DFT results

We ran DFT-r2SCAN on TiNiIrZn (I-4m2) and found that its wavelength of the dip in reflectivity is 410 nm and its dip reflectivity R<sub>dip</sub> is 50 %. When TiBrCl (Pmn2<sub>1</sub>) is calculated with r2SCAN+U+rVV10, the m<sub>e</sub>* is 6.10 mₑ. We ran r2SCAN+rVV10 on 1T-CrSe<sub>2</sub> and found that its avg. Bader charge (Cr) is 1.20 e and its avg. Bader charge (Se) is -0.60 e. We ran r2SCAN with HSE06 band edges on a Si monovacancy (VSi) in 15R-SiC (Wyck. 3a, frac. coords. 0 0 0.27) and found that its number of unpaired electrons (q = +2) is 0.00, its number of unpaired electrons (q = +1) is 1, its number of unpaired electrons (q = 0) is 0.00, its number of unpaired electrons (q = -1) is 3 and its number of unpaired electrons (q = -2) is 2. When YAuO<sub>2</sub> (R-3m) is calculated with DFT (LDA), the single-crystal elastic constant C13 is 111.1 GPa, the single-crystal elastic constant C33 is 316.4 GPa, the single-crystal elastic constant C44 is 8.17 GPa and the Poisson's ratio (Hill) is 0.401. We ran r2SCAN+rVV10 on Ti(0001) on NiSi2(110) (fluorite structure) (remark: this method failed its lab check) and found that its work of separation W<sub>sep</sub> is 4.25 J/m^2, its W<sub>ad</sub> (capped at 2γ_metal) is 4.25 J/m^2 and its contact angle is 40 °. We ran DFT-r2SCAN on Rb2LiPO4 (Cmc21) (remark: signs depend on the cell's orientation) and found that its electro-optical coefficient r33 is 1.45 pm/V, its electro-optical coefficient r51 is -1.44 pm/V, its electro-optical coefficient r13 is -1.42 pm/V, its electro-optical coefficient r42 is 0.38 pm/V and its electro-optical coefficient r23 is 0.19 pm/V. When Sc3O3N (P21/m) is calculated with DFT-r2SCAN, the ratio of bulk to shear moduli (K/G) is 1.78, the longitudinal wave speed c<sub>L</sub> is 8.98 km/s, the transverse speed of sound is 5.09 km/s, the v<sub>m</sub> is 5.66 km/s, the Debye temperature is 747 K and the minimum lattice thermal conductivity is 2.1 W/m-K.